First-principles data

| Crystal | Symmetry | Case | Functional | ΔE vs. the undeformed cell [meV atom⁻¹] | Average in-plane normal stress (+ tensile, − compressive) [GPa] |
|---|---|---|---|---|---|
| GeN₂Zn | R3̄m, rhombohedral | -3.6% biaxial strain parallel to (0001) | PET-MAD-S 1.6+D3(BJ) (machine-learned potential) | 48.12 | -24.61 |